r2SCAN+rVV10 predicts that Tl3CmS3 (P21/m) has a nearest neighbours (Cm–S) of 2.76 Å and a nearest neighbours (Tl–S) of 2.91 Å.
r2SCAN gives Y5Rh2Te (I4/mcm) a nearest neighbours (Y–Rh) of 2.89 Å and a nearest neighbours (Y–Te) of 3.31 Å.
r2SCAN predicts that Sc4CuGaO (Cmcm) has a nearest neighbours (Sc–O) of 2.15 Å, a nearest neighbours (Sc–Cu) of 2.52 Å and a nearest neighbours (Sc–Ga) of 2.67 Å.
r2SCAN predicts that Ba12MgAg6 (Im-3) has a nearest neighbours (Ag–Ag) of 2.85 Å, a nearest neighbours (Ba–Ag) of 3.33 Å and a nearest neighbours (Ba–Mg) of 4.23 Å.
r2SCAN predicts that Zn2SiO4 (R-3) has a nearest neighbours (Si–O) of 1.63 Å and a nearest neighbours (Zn–O) of 1.94 Å.
r2SCAN+rVV10 gives Ba2SnTe4 (P21/c) a nearest neighbours (Sn–Te) of 2.75 Å and a nearest neighbours (Ba–Te) of 3.41 Å.
r2SCAN gives Sc3PtAg2 (Cmmm) a nearest neighbours (Sc–Pt) of 2.79 Å and a nearest neighbours (Sc–Ag) of 2.89 Å.
r2SCAN+rVV10 gives Cs6HBr5 (C2/m) a nearest neighbours (Cs–H) of 3.35 Å and a nearest neighbours (Cs–Br) of 3.55 Å.
r2SCAN predicts that MgAu2Al (P4/mmm) has a nearest neighbours (Au–Al) of 2.72 Å and a nearest neighbours (Mg–Au) of 2.88 Å.
r2SCAN+rVV10 gives AgAu3S2 (R-3m) a nearest neighbours (Au–S) of 2.30 Å and a nearest neighbours (Ag–S) of 2.44 Å.
r2SCAN+rVV10 predicts that KTl2Sn2Br7 (Imm2) has a nearest neighbours (Sn–Br) of 2.67 Å, a nearest neighbours (Tl–Br) of 3.12 Å and a nearest neighbours (K–Br) of 3.43 Å.
r2SCAN predicts that Pb2GdTaO6 (C2/m) has a nearest neighbours (Ta–O) of 1.98 Å, a nearest neighbours (Gd–O) of 2.29 Å and a nearest neighbours (Pb–O) of 2.53 Å.